{"compound": "hexagonal K2HfS3", "space_group": "P6_3/mcm, no. 193", "method": "r²SCAN+rVV10", "volume of the unit cell [Å³]": 305.6, "number of atoms in the cell": 12, "volume per atom [Å³]": 25.47}